DFT results

double perovskite BiErBa₂O₆ by HSE06 (remark: another spin order may be lower) => net magnetic moment per f.u. 3.0 Bohr magnetons